r²SCAN with HSE06 band edges gives O on P's site in B6P [R-3m] (in the growth that favours it most) a ΔEf(q = +1) with the Fermi energy at the VBM of 2.58 eV, a ΔEf(q = 0) with the Fermi energy at the VBM of 3.04 eV and a ΔEf(q = -1) with the Fermi energy at the VBM of 5.28 eV. r²SCAN+rVV10 with HSE06 band edges gives an Al_Hf center in ordered Hf0.75Zr0.25S2 [R-3m, No. 166] (in the growth that favours it most) (remark: further charges may be stable) a ΔEf(q = +1) with the Fermi energy at the VBM of 1.52 eV and a ΔEf(q = -1) with the Fermi energy at the VBM of 1.92 eV. r²SCAN with HSE06 band edges gives a Mg_Hf center in m-hafnium dioxide (in the growth that favours it most) (remark: further charges may be stable) a ΔEf(q = 0) with the Fermi energy at the VBM of 3.52 eV, a ΔEf(q = -1) with the Fermi energy at the VBM of 4.42 eV and a ΔEf(q = -2) with the Fermi energy at the VBM of 5.74 eV. r²SCAN with HSE06 band edges predicts that N on O's site in BaLa2O4 [Pnma] (site 4c at 0.29 0.25 0.82, in the growth that favours it most) has a ΔEf(q = +3) with the Fermi energy at the VBM of -2.60 eV, a ΔEf(q = +2) with the Fermi energy at the VBM of -1.27 eV, a ΔEf(q = 0) with the Fermi energy at the VBM of 1.45 eV and a ΔEf(q = -1) with the Fermi energy at the VBM of 3.61 eV. r²SCAN+rVV10 with HSE06 band edges gives a Zr_i center in 1T-zirconium disulphide (in the growth that favours it most) a ΔEf(q = +4) with the Fermi energy at the VBM of -4.31 eV and a ΔEf(q = +3) with the Fermi energy at the VBM of -3.15 eV. r²SCAN+rVV10 with HSE06 band edges predicts that C on Bi's site in SrMg2Bi2 [P-3m1] (in the growth that favours it most) has a ΔEf(q = 0) with the Fermi energy at the VBM of 2.91 eV and a ΔEf(q = -1) with the Fermi energy at the VBM of 2.93 eV. r²SCAN with HSE06 band edges predicts that a Ga_In center in GaInO3 [R-3, No. 148] (in the growth that favours it most) has a ΔEf(q = +2) with the Fermi energy at the VBM of -0.20 eV, a ΔEf(q = +1) with the Fermi energy at the VBM of -0.61 eV and a ΔEf(q = 0) with the Fermi energy at the VBM of 0.18 eV. r²SCAN with HSE06 band edges gives a V_O center in Ba4O8RhSb [Cmmm, No. 65] (site 4j at 0 0.35 0.5, in the growth that favours it most) a ΔEf(q = 0) with the Fermi energy at the VBM of 1.69 eV. r²SCAN+rVV10 with HSE06 band edges predicts that S on P's site in fibrous red P [P-1] (site 2i at 0.29 0.37 0.33, in the growth that favours it most) has a ΔEf(q = +1) with the Fermi energy at the VBM of 0.03 eV, a ΔEf(q = 0) with the Fermi energy at the VBM of 0.81 eV and a ΔEf(q = -1) with the Fermi energy at the VBM of 2.54 eV. r²SCAN with HSE06 band edges predicts that a Ta_Ti center in monoclinic dibarium titanate (in the growth that favours it most) (remark: further charges may be stable) has a ΔEf(q = +1) with the Fermi energy at the VBM of -3.63 eV. r²SCAN with HSE06 band edges gives an Ag_Bi center in AgBiF4 [P4/mmm, No. 123] (in the growth that favours it most) (remark: further charges may be stable) a ΔEf(q = -1) with the Fermi energy at the VBM of 0.66 eV and a ΔEf(q = -2) with the Fermi energy at the VBM of 2.63 eV. r²SCAN with HSE06 band edges gives a C_S center in Al2CS [P-4m2, No. 115] (in the growth that favours it most) a ΔEf(q = -1) with the Fermi energy at the VBM of 4.21 eV and a ΔEf(q = -2) with the Fermi energy at the VBM of 5.68 eV. r²SCAN with HSE06 band edges gives a H_i center in wurtz-stannite Ag2S4SiZn (in the growth that favours it most) a ΔEf(q = +1) with the Fermi energy at the VBM of 0.34 eV and a ΔEf(q = -1) with the Fermi energy at the VBM of 3.46 eV. r²SCAN with HSE06 band edges predicts that N on S's site in Mg3ZnS4 [P-43m] (in the growth that favours it most) has a ΔEf(q = +2) with the Fermi energy at the VBM of 2.07 eV, a ΔEf(q = 0) with the Fermi energy at the VBM of 2.86 eV and a ΔEf(q = -1) with the Fermi energy at the VBM of 4.00 eV. r²SCAN+rVV10 with HSE06 band edges gives Te on Cd's site in Cd3ZnTe4 [I-42m] (site 4d at 0 0.5 0.25, in the growth that favours it most) a ΔEf(q = +2) with the Fermi energy at the VBM of 0.92 eV, a ΔEf(q = +1) with the Fermi energy at the VBM of 1.05 eV, a ΔEf(q = 0) with the Fermi energy at the VBM of 1.53 eV, a ΔEf(q = -1) with the Fermi energy at the VBM of 2.90 eV and a ΔEf(q = -2) with the Fermi energy at the VBM of 4.40 eV. r²SCAN+rVV10 with HSE06 band edges gives a Si_Ga center in ordered Ga0.2Al0.8Sb [Imm2, No. 44] (in the growth that favours it most) a ΔEf(q = +1) with the Fermi energy at the VBM of 0.10 eV, a ΔEf(q = 0) with the Fermi energy at the VBM of 1.61 eV, a ΔEf(q = -1) with the Fermi energy at the VBM of 2.85 eV and a ΔEf(q = -2) with the Fermi energy at the VBM of 4.98 eV. r²SCAN+rVV10 with HSE06 band edges predicts that a F_S center in MgPS2Se [C2/m, No. 12] (in the growth that favours it most) has a ΔEf(q = +1) with the Fermi energy at the VBM of 0.70 eV, a ΔEf(q = 0) with the Fermi energy at the VBM of 1.55 eV and a ΔEf(q = -1) with the Fermi energy at the VBM of 2.78 eV. r²SCAN with HSE06 band edges predicts that a V_S center in Ag2GaS4Y [P1, No. 1] (site 1a at 0.35 0.31 0.65, in the growth that favours it most) (remark: further charges may be stable) has a ΔEf(q = +2) with the Fermi energy at the VBM of 0.12 eV and a ΔEf(q = 0) with the Fermi energy at the VBM of 2.20 eV. r²SCAN+rVV10 with HSE06 band edges gives a Sn_Zn center in Ag2SnTe4Zn [I-4, No. 82] (in the growth that favours it most) (remark: further charges may be stable) a ΔEf(q = +2) with the Fermi energy at the VBM of 0.39 eV, a ΔEf(q = +1) with the Fermi energy at the VBM of 0.74 eV and a ΔEf(q = 0) with the Fermi energy at the VBM of 1.26 eV. r²SCAN with HSE06 band edges predicts that a V_N center in CaGeMg3N4 [Cm, No. 8] (site 2a at 0.73 0 0.33, in equilibrium with the phases into which the crystal would decompose) (remark: further charges may be stable) has a ΔEf(q = +3) with the Fermi energy at the VBM of 0.01 eV, a ΔEf(q = +2) with the Fermi energy at the VBM of 0.06 eV, a ΔEf(q = +1) with the Fermi energy at the VBM of 0.39 eV and a ΔEf(q = 0) with the Fermi energy at the VBM of 2.69 eV. r²SCAN with HSE06 band edges predicts that a N_i center in hexagonal lanthanum(III) oxide [P-3m1, No. 164] (in the growth that favours it most) (remark: further charges may be stable) has a ΔEf(q = -3) with the Fermi energy at the VBM of 14.09 eV. r²SCAN with HSE06 band edges gives a Sn_Bi center in Ag3BiCd2O6 [C2/m, No. 12] (in equilibrium with the phases into which the crystal would decompose) a ΔEf(q = 0) with the Fermi energy at the VBM of 1.31 eV and a ΔEf(q = -1) with the Fermi energy at the VBM of 1.57 eV. r²SCAN+rVV10 with HSE06 band edges gives a Mg_Ga center in Ba2GaGeN [P21/m, No. 11] (in the growth that favours it most) (remark: further charges may be stable) a ΔEf(q = -1) with the Fermi energy at the VBM of 1.13 eV. r²SCAN with HSE06 band edges gives a N_O center in zircon-type ZrSiO4 (in the growth that favours it most) a ΔEf(q = +2) with the Fermi energy at the VBM of 0.21 eV, a ΔEf(q = +1) with the Fermi energy at the VBM of 1.19 eV, a ΔEf(q = 0) with the Fermi energy at the VBM of 2.38 eV and a ΔEf(q = -1) with the Fermi energy at the VBM of 4.90 eV. r²SCAN+rVV10 with HSE06 band edges predicts that Mg on Dy's site in Cs3Tb2DyS6 [C2/m] (in the growth that favours it most) (remark: further charges may be stable) has a ΔEf(q = +1) with the Fermi energy at the VBM of 1.01 eV, a ΔEf(q = 0) with the Fermi energy at the VBM of 1.52 eV and a ΔEf(q = -1) with the Fermi energy at the VBM of 2.16 eV. r²SCAN with HSE06 band edges gives a V_O center in magnetoplumbite-type strontium hexagallate (site 6h at 0.82 0.64 0.25, in the growth that favours it most) (remark: further charges may be stable; By its imaginary polar vibration the perfect crystal would distort at 0 K, and these numbers are for the undistorted form) a ΔEf(q = +2) with the Fermi energy at the VBM of -4.23 eV, a ΔEf(q = +1) with the Fermi energy at the VBM of -1.86 eV and a ΔEf(q = 0) with the Fermi energy at the VBM of 1.09 eV. r²SCAN with HSE06 band edges predicts that an Al_Si center in orthorhombic barium silicide [Pnma, No. 62] (site 4c at 0.41 0.25 0.59, in the growth that favours it most) has a ΔEf(q = -1) with the Fermi energy at the VBM of 1.58 eV. r²SCAN with HSE06 band edges gives Ti on Ta's site in GeTa2O6 [Cc] (site 4a at 0.16 0.25 0.37, in the growth that favours it most) a ΔEf(q = +1) with the Fermi energy at the VBM of 0.99 eV, a ΔEf(q = 0) with the Fermi energy at the VBM of 1.14 eV, a ΔEf(q = -1) with the Fermi energy at the VBM of 2.08 eV and a ΔEf(q = -2) with the Fermi energy at the VBM of 4.86 eV. r²SCAN with HSE06 band edges predicts that an O_i center in FO4PZr [C2/c, No. 15] (in the growth that favours it most) has a ΔEf(q = +1) with the Fermi energy at the VBM of 1.55 eV, a ΔEf(q = 0) with the Fermi energy at the VBM of 2.90 eV and a ΔEf(q = -1) with the Fermi energy at the VBM of 5.29 eV. r²SCAN with HSE06 band edges predicts that a Hf_Sc center in Sc2Se3 (scandium sesquiselenide) [Fddd, No. 70] (site 16g at 0.12 0.12 0.04, in the growth that favours it most) (remark: further charges may be stable) has a ΔEf(q = +1) with the Fermi energy at the VBM of -1.36 eV and a ΔEf(q = 0) with the Fermi energy at the VBM of 0.09 eV. r²SCAN+rVV10 with HSE06 band edges predicts that a Bi_i center in Bi3LaMg3 [R-3, No. 148] (in the growth that favours it most) (remark: further charges may be stable) has a ΔEf(q = +3) with the Fermi energy at the VBM of 0.29 eV, a ΔEf(q = +2) with the Fermi energy at the VBM of 0.77 eV, a ΔEf(q = +1) with the Fermi energy at the VBM of 1.53 eV, a ΔEf(q = 0) with the Fermi energy at the VBM of 2.23 eV and a ΔEf(q = -2) with the Fermi energy at the VBM of 3.80 eV. r²SCAN with HSE06 band edges gives a Mn_Ga center in Ga4O8Si [C2/m, No. 12] (site 4i at 0.46 0 0.28, in the growth that favours it most) (remark: further charges may be stable) a ΔEf(q = -1) with the Fermi energy at the VBM of 4.04 eV.